Computed values

[LDA] Mg2ZnSnO4 (C2/m) (remark: doubtful: it relaxed to a cell whose proportions differ from the given one's by over 8%): cell volume per atom = 11 Å³ per atom
[r²SCAN with HSE06 band edges] Te2O5 (P2_1), Te vacancy (V_Te), 2a site (0.14, 0, 0.38), in equilibrium with the host's decomposition products (remark: further charges may be stable): formation energy for E_F in the middle of the band gap = 5.02 eV
[Boltzmann equation in r²SCAN+U] TiV3O8 (P1) (remark: without scattering by spins): κ_L,max/κ_L,min at 300 K from the r²SCAN+U phonon BTE = 1.31, lattice thermal conductivity along the least conductive direction at 300 K (BTE, r2SCAN+U) = 6.25 W m⁻¹ K⁻¹, κ_l,avg at T = 300 K from r²SCAN+U = 7.06 W m⁻¹ K⁻¹
[MACE-MPA-0 (machine-learned potential)] ordered Sn0.5Ge0.5O2 (Pmmm), +4.5% strain along [100], no Poisson relaxation: lowest zone-center optical phonon frequency (negative if imaginary) = 90.01 cm-1
[r2SCAN] Zr6PtAl2 (P-62m): lowest zone-center optical phonon frequency (negative if imaginary) = 92.41 cm-1
[r2SCAN] CaCu9In2 (R-3m): unscreened Drude plasma energy = 4.97 eV, minimum principal-axis bare plasma energy ħω_p,min = 4.57 eV, energy of the lowest-lying plasmon = 11.15 eV, plasmonic quality factor −ε_1/ε_2 at 633 nm = 0.96, solar absorptivity of the opaque material = 25 %, luminous transmittance of a 10 nm thick film = 28 %
[r²SCAN+D3(BJ)-ATM] ordered CaGa0.5Al0.5 (Cmcm): cell volume per atom = 24 Å³ per atom
[r2SCAN] α-NbO2 (I41/a), interstitial Be (remark: may include the filling of a band): E_b of one added Be atom = 0.56 eV